First-principles data

At the DFT (r2SCAN) level, rutile O2V shows a G of 121 GPa and a Young's modulus (Y) of 312 GPa.
At the DFT (r2SCAN) level, AlPO4-31 (space group R-3) shows a single-crystal elastic constant C11 of 41.6 GPa, a single-crystal elastic constant C12 of 20.7 GPa, a single-crystal elastic constant C13 of -2.8 GPa, a single-crystal elastic constant C33 of 52.9 GPa, a single-crystal elastic constant C44 of 19.9 GPa and a single-crystal elastic constant C14 of 8.7 GPa.